First-principles data

1. Ca2FeSbO6 (110) in P2_1/c: r2SCAN+U specific surface energy 1.5 J/m^2
2. Sc3RuPt2 in P4/mmm, (110) surface, 9.3 Å film: DFT-PBEsol specific surface energy 1.7 J/m^2
3. Cu2BeSiTe4 (001) in I-42m: r2SCAN+rVV10 specific surface energy 0.6 J/m^2
4. MnFe14Al (111) in Cmmm: DFT (r2SCAN) specific surface energy 2.4 J/m^2
5. Y3CuSnSe7 in P63, (10-12) surface: DFT (r2SCAN) (remark: may be polar) specific surface energy 0.6 J/m^2
6. ordered Mg0.125Zn0.875O (10-10) in P3m1: r2SCAN+rVV10 specific surface energy 1.3 J/m^2
7. TiNi5 (010) in Cmmm, 21.1 Å film: EAM (force field) specific surface energy 1.8 J/m^2
8. HfTa2B6 (0001) in P6/mmm: DFT (r2SCAN) specific surface energy 2.9 J/m^2
9. LaCuTe2 in Pnma, (001) surface: r2SCAN+rVV10 specific surface energy 0.4 J/m^2
10. Lu4Zr3O12 (1-20) in P-1: DFT (r2SCAN) specific surface energy 1.1 J/m^2
11. ZnTiNb2O8 (100) in P2: DFT (r2SCAN) specific surface energy 1.2 J/m^2
12. Sc2RuBi (110) in P4/mmm, 4.6 Å film: MACE-MPA-0 (machine-learned potential) specific surface energy 0.9 J/m^2
13. Cs2ScAgF6 (110) in Fm-3m, 6.3 Å film: DFT-PBEsol specific surface energy 0.3 J/m^2
14. Hf3S (023) in Cmcm: DFT (r2SCAN) specific surface energy 1.8 J/m^2
15. GaSiO3 (11-20) in P-31m: DFT (r2SCAN) specific surface energy 0.6 J/m^2
16. Na2PtS2 (010) in Cmc2_1: r2SCAN+rVV10 specific surface energy 0.7 J/m^2
17. BaTa2O6 in Pmc21, (021) surface: DFT (r2SCAN) specific surface energy 1.1 J/m^2
18. Ba3Si6O9N4 (20-21) in P3: DFT (r2SCAN) specific surface energy 1.4 J/m^2
19. YbAu2Si2 (103) in I4/mmm, Au-terminated, with Si beneath: DFT (r2SCAN) specific surface energy 0.9 J/m^2
20. CaRhBi2 (100) in P4/nmm, 9.0 Å film: OFR2 (remark: doubtful: it includes the strain energy of another functional's geometry) specific surface energy 0.6 J/m^2
21. RbTh2P3 (0001) in P-3m1, another cut: r2SCAN+rVV10 (remark: may be polar) specific surface energy 1.0 J/m^2
22. B2S3 in I213, (100) surface: DFT (r2SCAN) specific surface energy 0.2 J/m^2
23. CdZn2S3 (100) in Imm2, 3.9 Å film: rev-vdW-DF2 (remark: doubtful: it includes the strain energy of another functional's geometry) specific surface energy 0.5 J/m^2
24. Mg2LaPd2 (100) in I4/mmm, 10.3 Å film: DFT (r2SCAN) specific surface energy 1.0 J/m^2